First-principles data

Calculations on 2H-CuAlO2 (temperature: 300, grain: 20) with HSE06 yield a c-axis κl at T = 300 K obtained by solving the BTE at the HSE06 level of 79.46 W/(m K). In the lab, CuAlO2 (delafossite, R-3m) shows a thermal conductivity of 3.5 W/(m K) (298 K).

With HSE06, we obtain for ordered Al0.5Ga1.5S3 (space group Cm, monoclinic) (remark: doubtful: it includes the strain energy of another functional's geometry) an E_mix (ref. Ga2S3 and Al2S3, both I41md) of 1.184 meV atom⁻¹.

With r2SCAN, we obtain for Hf3Ni12Zn (space group P4/mmm, tetragonal) an unscreened plasma frequency of 2.40 eV, a Fermi-surface rms average of vF of 3.33 ×10⁵ m/s, a ρλ of 34.3 ×10⁻¹⁶ Ω m², a minimum unscreened plasma frequency of 1.12 eV, a highest plasma frequency ωp in any direction of 2.83 eV and a resistivity scaling figure of merit ρλ for the best axis of 24.7 ×10⁻¹⁶ Ω m².

With r2SCAN, we obtain for NaVTeO6 (space group P-31c) a 3d orbital population per V atom (occupied states) of 2.8, a centre of gravity of the occupied V 3d states with respect to the top of the valence band of -3.08 eV, a 5s orbital population per Te atom (occupied states) of 0.7, a centre of gravity of the occupied Te 5s states with respect to the top of the valence band of -8.66 eV, a 5p orbital population per Te atom (occupied states) of 1.2 and a centre of gravity of the occupied Te 5p states with respect to the top of the valence band of -4.90 eV.

Calculations on Rb3Ag3P2 (space group R-3m) with r2SCAN+rVV10 yield a CBM effective mass of 0.37 mₑ.

With r2SCAN, we obtain for Sr2InAlS5 (space group Cmc21) (remark: without LO-TO splitting) a highest-frequency Γ mode without LO–TO splitting of 509 cm^-1.

Calculations on Y3Au2Al4 (space group C2/m, monoclinic) with r2SCAN yield a calculated band gap Eg of 0.0 eV.

With r2SCAN+rVV10 with HSE06 band edges, we obtain for interstitial Te in Al2TeSe2 (space group I41md, tetragonal) (in the growth limit that most favours this defect) a formation energy (charge +3, Fermi level at VBM) of 0.69 eV, a formation energy (charge +2, Fermi level at VBM) of 0.36 eV, a formation energy (charge 0, Fermi level at VBM) of 1.14 eV, a formation energy (charge -1, Fermi level at VBM) of 3.63 eV and a formation energy (charge -2, Fermi level at VBM) of 6.51 eV.

Calculations on α-cristobalite SiO2 with r2SCAN yield a powder SHG coefficient of 0.00 pm/V and a maximum SHG coefficient d for parallel pump and harmonic polarizations of 0.00 pm/V.

Calculations on Na3TiCl6 (space group P21/c, monoclinic) with r2SCAN+U shifted to the HSE06 gap yield a refractive index n at 6° from [100] (λ = 589 nm) of 1.75, a n (E ∥ b, λ = 589 nm) of 1.76 and a refractive index at 589 nm approximately along c* of 1.77.

With GW (G₀W₀@r2SCAN), we obtain for ordered Hg0.5Zn0.5S (space group Pmn21, orthorhombic) a calculated band gap Eg of 1.5 eV.

Calculations on Rb4BiNp3S8 (space group R-3m, rhombohedral) with r2SCAN+rVV10 shifted to the HSE06 gap yield a refractive index perpendicular to the c axis at 589 nm of 2.50 and a refractive index nc at 589 nm of 2.39.